copper(I) gallium oxide (CuGaO₂) [R-3m, rhombohedral] (temperature: 300, mass of: Ga, mass: 52.0) was studied in Boltzmann equation in PET-MAD, on a structure that the potential relaxed and DFT didn't, with Ga's mass set to 52, where its relative coherence contribution to the lattice thermal conductivity at room temperature (BTE, machine-learned potential, mass of one element modified) equals 0.58 %, its four-phonon scattering fraction for heat-carrying phonons at room temperature (BTE, MLIP, one element's mass changed) equals 12.5 %, its Λ50 at room temperature (phonon BTE, MLIP, mass of one element changed) equals 76.6 nm, its a-axis lattice thermal conductivity at room temperature (BTE, machine-learned potential, atomic mass of one element modified) equals 20.75 W/m·K, its lattice thermal conductivity along the b axis at room temperature from the Boltzmann transport equation using a machine-learning potential with the atomic mass of one element changed equals 20.75 W/m·K and its c-axis lattice thermal conductivity κl at room temperature from Boltzmann transport with a machine-learning force field (MLFF) and a modified mass for one atomic species equals 49.25 W/m·K.